Calculated properties

r2SCAN+rVV10 gives CaCd2Sb2 [P-3m1] a bulk over shear modulus of 2.01, a longitudinal sound speed of 3.61 km/s, a transverse sound speed of 1.98 km/s, a mean sound speed of 2.20 km/s, a Debye temperature of 215 K and a minimum lattice thermal conductivity of 0.45 W/(m K).
r2SCAN+U gives CrV2MoO6 [R3] a bulk over shear modulus of 2.51, a longitudinal sound speed of 7.82 km/s, a transverse sound speed of 3.99 km/s, a mean sound speed of 4.47 km/s, a Debye temperature of 608 K and a minimum lattice thermal conductivity of 1.8 W/(m K).
r2SCAN gives cubic Rh<sub>2</sub>AuSn [Fm-3m, #225] (remark: metallic, and in good metals electrons carry most of the heat) a bulk over shear modulus of 3.76, a longitudinal sound speed of 4.42 km/s, a transverse sound speed of 1.96 km/s, a mean sound speed of 2.21 km/s, a Debye temperature of 261 K and a minimum lattice thermal conductivity of 0.73 W/(m K).
r2SCAN+rVV10 gives C9H10Br2O [P-1] a bulk over shear modulus of 2.35, a longitudinal sound speed of 3.18 km/s, a transverse sound speed of 1.66 km/s, a mean sound speed of 1.85 km/s, a Debye temperature of 250 K and a minimum lattice thermal conductivity of 0.74 W/(m K).